First-principles data

When Ba2LaGaS5 (space group P-1) is calculated with r2SCAN+rVV10, the electron DOS effective mass is 0.76 m₀, the effective density of states in the conduction band at room temperature is 1.7e+19 cm⁻³, the gap to the next-higher conduction band is 0.74 eV, the hole effective mass is 1.6 m₀, the m_dh* is 2.5 m₀ and the VB effective density of states at room temperature is 1e+20 cm⁻³.
When MnRhVSe4 (space group P1) is calculated with r2SCAN meta-GGA, the electron DOS effective mass is 1.6 m₀, the effective density of states in the conduction band at room temperature is 4.9e+19 cm⁻³, the energy difference from the first conduction band to the next with the same spin is 0.11 eV, the hole effective mass is 2.1 m₀, the m_dh* is 3.6 m₀ and the VB effective density of states at room temperature is 1.7e+20 cm⁻³.
We ran r2SCAN+rVV10 on Br6 Cs2 Th1 (space group Fm3̄m) and found that its electron DOS effective mass is 18 m₀, its effective density of states in the conduction band at room temperature is 1.9e+21 cm⁻³, its gap to the next-higher conduction band is 0.18 eV, its hole effective mass is 1.8 m₀, its m_dh* is 7.1 m₀ and its VB effective density of states at room temperature is 4.7e+20 cm⁻³.
We ran r2SCAN meta-GGA on CaCu3(P2O7)2 (space group P21/c) and found that its electron DOS effective mass is 16 m₀, its effective density of states in the conduction band at room temperature is 1.6e+21 cm⁻³, its energy difference from the first conduction band to the next with the same spin is 0.26 eV, its hole effective mass is 8.5 m₀, its m_dh* is 8.0 m₀ and its VB effective density of states at room temperature is 5.6e+20 cm⁻³.
When rhombohedral K₂Sn₂O₃ is calculated with r2SCAN meta-GGA, the electron DOS effective mass is 0.85 m₀, the effective density of states in the conduction band at room temperature is 2e+19 cm⁻³, the gap to the next-higher conduction band is 0.00 eV, the hole effective mass is 0.25 m₀, the m_dh* is 0.25 m₀ and the VB effective density of states at room temperature is 3.1e+18 cm⁻³.
We ran r2SCAN+rVV10 on C₄H₃N₃ (space group Pc) and found that its electron DOS effective mass is 7.5 m₀, its effective density of states in the conduction band at room temperature is 5.1e+20 cm⁻³, its gap to the next-higher conduction band is 0.00 eV, its hole effective mass is 12 m₀, its m_dh* is 13 m₀ and its VB effective density of states at room temperature is 1.2e+21 cm⁻³.
We ran r2SCAN meta-GGA on F6 In1 La1 (space group Fm3̄m) and found that its electron DOS effective mass is 0.80 m₀, its effective density of states in the conduction band at room temperature is 1.8e+19 cm⁻³, its gap to the next-higher conduction band is 0.53 eV, its hole effective mass is 2.0 m₀, its m_dh* is 13 m₀ and its VB effective density of states at room temperature is 1.2e+21 cm⁻³.
When C₁₄H₂₀N₂O (space group P1̄) is calculated with r2SCAN+rVV10, the electron DOS effective mass is 4.3 m₀, the effective density of states in the conduction band at room temperature is 2.2e+20 cm⁻³, the gap to the next-higher conduction band is 0.01 eV, the hole effective mass is 11 m₀, the m_dh* is 7.3 m₀ and the VB effective density of states at room temperature is 5e+20 cm⁻³.
We ran r2SCAN+rVV10 on C₁₄H₁₀FNOS (space group P1̄) and found that its electron DOS effective mass is 10 m₀, its effective density of states in the conduction band at room temperature is 8.3e+20 cm⁻³, its gap to the next-higher conduction band is 0.29 eV, its hole effective mass is 17 m₀, its m_dh* is 12 m₀ and its VB effective density of states at room temperature is 1.1e+21 cm⁻³.
We ran r2SCAN+U on Na2Mn2O3 (space group P43212) and found that its electron DOS effective mass is 0.47 m₀, its effective density of states in the conduction band at room temperature is 8.2e+18 cm⁻³, its energy difference from the first conduction band to the next with the same spin is 1.77 eV, its hole effective mass is 3.2 m₀, its m_dh* is 7.1 m₀ and its VB effective density of states at room temperature is 4.7e+20 cm⁻³.
We ran r2SCAN+rVV10 on As1 Ba4 I5 (space group C2/m) and found that its electron DOS effective mass is 0.89 m₀, its effective density of states in the conduction band at room temperature is 2.1e+19 cm⁻³, its gap to the next-higher conduction band is 0.37 eV, its hole effective mass is 3.0 m₀, its m_dh* is 4.9 m₀ and its VB effective density of states at room temperature is 2.7e+20 cm⁻³.
We ran r2SCAN+rVV10 on K2Au2PaTe4 (space group C2/m) and found that its electron DOS effective mass is 9.9 m₀, its effective density of states in the conduction band at room temperature is 7.8e+20 cm⁻³, its energy difference from the first conduction band to the next with the same spin is 0.07 eV, its m_dh* is 16 m₀, its VB effective density of states at room temperature is 1.5e+21 cm⁻³ and its energy separation to the next valence band of the same spin is 0.37 eV.
When F4 Mg1 O8 V4 (space group P1) is calculated with r2SCAN+U, the electron DOS effective mass is 6.0 m₀, the effective density of states in the conduction band at room temperature is 3.7e+20 cm⁻³, the energy difference from the first conduction band to the next with the same spin is 0.28 eV, the hole effective mass is 14 m₀, the m_dh* is 11 m₀ and the VB effective density of states at room temperature is 9.1e+20 cm⁻³.
When Cl8 Pt1 S2 (space group P2₁/c) is calculated with r2SCAN+rVV10, the electron DOS effective mass is 3.2 m₀, the effective density of states in the conduction band at room temperature is 1.4e+20 cm⁻³, the gap to the next-higher conduction band is 0.00 eV, the hole effective mass is 3.2 m₀, the m_dh* is 7.7 m₀ and the VB effective density of states at room temperature is 5.4e+20 cm⁻³.
We ran r2SCAN meta-GGA on C1 Ce1 F1 N2 (space group Cmcm) and found that its electron DOS effective mass is 18 m₀, its effective density of states in the conduction band at room temperature is 2e+21 cm⁻³, its energy difference from the first conduction band to the next with the same spin is 0.01 eV, its m_dh* is 39 m₀, its VB effective density of states at room temperature is 6.1e+21 cm⁻³ and its energy separation to the next valence band of the same spin is 0.00 eV.
When Br2 Cl1 Rb1 Sr1 (space group Cmcm) is calculated with r2SCAN+rVV10, the electron DOS effective mass is 0.43 m₀, the effective density of states in the conduction band at room temperature is 7e+18 cm⁻³, the gap to the next-higher conduction band is 0.37 eV, the hole effective mass is 3.2 m₀, the m_dh* is 2.6 m₀ and the VB effective density of states at room temperature is 1e+20 cm⁻³.
When C20H12F4N2 (space group P21/c) is calculated with r2SCAN+rVV10, the electron DOS effective mass is 7.3 m₀, the effective density of states in the conduction band at room temperature is 4.9e+20 cm⁻³, the gap to the next-higher conduction band is 0.00 eV, the hole effective mass is 7.1 m₀, the m_dh* is 7.1 m₀ and the VB effective density of states at room temperature is 4.8e+20 cm⁻³.
When As2 Cr1 O7 Zn1 (space group P2₁/c) is calculated with r2SCAN+U, the electron DOS effective mass is 0.39 m₀, the effective density of states in the conduction band at room temperature is 6e+18 cm⁻³, the energy difference from the first conduction band to the next with the same spin is 1.41 eV, the hole effective mass is 20 m₀, the m_dh* is 14 m₀ and the VB effective density of states at room temperature is 1.4e+21 cm⁻³.
When Ba2 Mg1 Se5 Sn1 (space group Cmc2₁) is calculated with r2SCAN+rVV10, the electron DOS effective mass is 0.22 m₀, the effective density of states in the conduction band at room temperature is 2.6e+18 cm⁻³, the gap to the next-higher conduction band is 0.85 eV, the hole effective mass is 2.1 m₀, the m_dh* is 2.4 m₀ and the VB effective density of states at room temperature is 9.4e+19 cm⁻³.
We ran r2SCAN+rVV10 on Cl3 Rb1 S1 (space group P1̄) and found that its electron DOS effective mass is 8.9 m₀, its effective density of states in the conduction band at room temperature is 6.6e+20 cm⁻³, its gap to the next-higher conduction band is 0.12 eV, its hole effective mass is 3.5 m₀, its m_dh* is 3.3 m₀ and its VB effective density of states at room temperature is 1.5e+20 cm⁻³.
We ran r2SCAN meta-GGA on Gd1 O6 Sr2 Ta1 (space group P2₁/c) and found that its electron DOS effective mass is 0.49 m₀, its effective density of states in the conduction band at room temperature is 8.6e+18 cm⁻³, its energy difference from the first conduction band to the next with the same spin is 0.08 eV, its spin splitting between the conduction band edges is 0.22 eV, its hole effective mass is 3.2 m₀ and its m_dh* is 3.0 m₀.
We ran r2SCAN+U on O6 Ti1 V2 (space group C2/m) and found that its electron DOS effective mass is 8.2 m₀, its effective density of states in the conduction band at room temperature is 5.9e+20 cm⁻³, its energy difference from the first conduction band to the next with the same spin is 0.00 eV, its hole effective mass is 6.0 m₀, its m_dh* is 11 m₀ and its VB effective density of states at room temperature is 9.5e+20 cm⁻³.
We ran r2SCAN meta-GGA on Ho(CH3ON)2(HCO2)3 (space group C2) and found that its electron DOS effective mass is 11 m₀, its effective density of states in the conduction band at room temperature is 9.5e+20 cm⁻³, its gap to the next-higher conduction band is 0.08 eV, its hole effective mass is 5.0 m₀, its m_dh* is 5.2 m₀ and its VB effective density of states at room temperature is 2.9e+20 cm⁻³.
We ran r2SCAN meta-GGA on La3BeInS7 (space group P63) and found that its electron DOS effective mass is 6.4 m₀, its effective density of states in the conduction band at room temperature is 4e+20 cm⁻³, its gap to the next-higher conduction band is 0.62 eV, its hole effective mass is 1.7 m₀, its m_dh* is 2.3 m₀ and its VB effective density of states at room temperature is 9e+19 cm⁻³.
We ran r2SCAN+U on Cr1 Ga1 Ni1 O4 (space group Imma) and found that its electron DOS effective mass is 1.9 m₀, its effective density of states in the conduction band at room temperature is 6.6e+19 cm⁻³, its energy difference from the first conduction band to the next with the same spin is 0.00 eV, its hole effective mass is 2.5 m₀, its m_dh* is 3.3 m₀ and its VB effective density of states at room temperature is 1.5e+20 cm⁻³.
When Ca2 N4 Na1 Tc1 (space group Pmn2₁) is calculated with r2SCAN meta-GGA, the electron DOS effective mass is 3.4 m₀, the effective density of states in the conduction band at room temperature is 1.6e+20 cm⁻³, the gap to the next-higher conduction band is 0.00 eV, the hole effective mass is 5.7 m₀, the m_dh* is 13 m₀ and the VB effective density of states at room temperature is 1.2e+21 cm⁻³.
When C₁₅H₁₁NS (space group Cmc2₁) is calculated with r2SCAN+rVV10, the electron DOS effective mass is 2.3 m₀, the effective density of states in the conduction band at room temperature is 8.8e+19 cm⁻³, the gap to the next-higher conduction band is 0.13 eV, the hole effective mass is 2.1 m₀, the m_dh* is 2.1 m₀ and the VB effective density of states at room temperature is 7.6e+19 cm⁻³.
We ran r2SCAN meta-GGA on Mg1 O9 Pb3 Ta2 (space group P3̄m1) and found that its electron DOS effective mass is 0.67 m₀, its effective density of states in the conduction band at room temperature is 1.4e+19 cm⁻³, its gap to the next-higher conduction band is 0.50 eV, its hole effective mass is 0.56 m₀, its m_dh* is 1.3 m₀ and its VB effective density of states at room temperature is 3.6e+19 cm⁻³.
When Cs4 F2 O1 (space group Pbam) is calculated with r2SCAN+rVV10, the electron DOS effective mass is 0.45 m₀, the effective density of states in the conduction band at room temperature is 7.5e+18 cm⁻³, the gap to the next-higher conduction band is 0.53 eV, the hole effective mass is 6.1 m₀, the m_dh* is 8.8 m₀ and the VB effective density of states at room temperature is 6.6e+20 cm⁻³.
We ran r2SCAN meta-GGA on Ag1 O3 V1 (space group R3̄) and found that its electron DOS effective mass is 13 m₀, its effective density of states in the conduction band at room temperature is 1.1e+21 cm⁻³, its gap to the next-higher conduction band is 0.11 eV, its hole effective mass is 2.4 m₀, its m_dh* is 4.7 m₀ and its VB effective density of states at room temperature is 2.6e+20 cm⁻³.
When H8 O8 Pt1 Sr2 (space group P2₁/c) is calculated with r2SCAN meta-GGA, the electron DOS effective mass is 6.1 m₀, the effective density of states in the conduction band at room temperature is 3.7e+20 cm⁻³, the gap to the next-higher conduction band is 0.00 eV, the hole effective mass is 11 m₀, the m_dh* is 13 m₀ and the VB effective density of states at room temperature is 1.1e+21 cm⁻³.
We ran r2SCAN+U on LiCaCrF6 (space group P312) and found that its electron DOS effective mass is 10 m₀, its effective density of states in the conduction band at room temperature is 8.3e+20 cm⁻³, its energy difference from the first conduction band to the next with the same spin is 0.03 eV, its spin splitting between the conduction band edges is 0.83 eV, its hole effective mass is 24 m₀ and its m_dh* is 22 m₀.